{"compound": "rhodium aluminide", "space_group": "R-3m, No. 166", "method": "TM", "cell volume V (hexagonal axes) [Å³]": 78.96, "number of atoms in the cell": 6}
{"compound": "demicheleite-(Br) (bismuth thiobromide)", "space_group": "Pnma, No. 62", "method": "PET-OMat-S+D3(BJ) (machine-learned potential)", "cell volume V [Å³]": 322.0, "number of formula units Z": 4, "volume per atom [Å³]": 26.83}
{"compound": "Ti2RuAl", "space_group": "P4/mmm", "method": "LDA", "cell volume V (Z = 1) [Å³]": 57.99}
{"compound": "CsGeTaS5", "space_group": "P-1, No. 2", "method": "r²SCAN", "cell volume V [Å³]": 447.5, "number of formula units Z": 2}
{"compound": "KAg11V4O16", "space_group": "Pbca", "method": "r2SCAN+D4", "cell volume V [Å³]": 1800, "number of formula units Z": 4}
{"compound": "CoTa2Ge2", "space_group": "C2/m, No. 12", "method": "MACE-MPA-0 (machine-learned potential)", "cell volume V [Å³]": 302.1, "number of formula units Z": 4, "volume per atom [Å³]": 15.10}
{"compound": "HfIr2Pt", "space_group": "C2/m", "method": "r²SCAN", "cell volume V [Å³]": 495.0, "number of formula units Z": 8, "volume per atom [Å³]": 15.47}
{"compound": "Cr2SbO6", "space_group": "C2/m, No. 12", "method": "r2SCAN+U", "cell volume V (Z = 4) [Å³]": 372.2, "volume per atom [Å³]": 10.34}
{"compound": "Sn2GeSi", "space_group": "Pm", "method": "WC", "cell volume V [Å³]": 449.8, "number of formula units Z": 4, "volume per atom [Å³]": 28.11}
{"compound": "RuCu2Al3", "space_group": "P4/mmm, No. 123", "method": "HSE06", "cell volume V (6 atoms) [Å³]": 79.47}
{"compound": "Sc3Hf5N8", "space_group": "R-3m, No. 166", "method": "PBEsol", "cell volume V (hexagonal axes) [Å³]": 542.5, "number of atoms in the cell": 48}
{"compound": "TiRu2Ge", "space_group": "P4/mmm, No. 123", "method": "PBEsol", "cell volume V (Z = 1) [Å³]": 54.48}
{"compound": "In5AlO4", "space_group": "P-1, No. 2", "method": "r²SCAN", "cell volume V [Å³]": 332.0, "number of formula units Z": 2}
{"compound": "ordered Mg0.375Zn0.125Cd0.5S", "space_group": "Pm, No. 6", "method": "PET-OMAD-S+D3(BJ) (machine-learned potential)", "cell volume V (16 atoms) [Å³]": 360.2}
{"compound": "TiFeCo4", "space_group": "F-43m, No. 216", "method": "PBEsol", "remark": "doubtful", "cell volume V (24 atoms) [Å³]": 275.8, "volume per atom [Å³]": 11.49}
{"compound": "Pt2Ni", "space_group": "I4/mmm, No. 139", "method": "r²SCAN", "cell volume V (6 atoms) [Å³]": 83.25}